Computed values

- Sr2Sn3O8 in C2/m, no. 12: HSE06 theoretical E_g 4.10 eV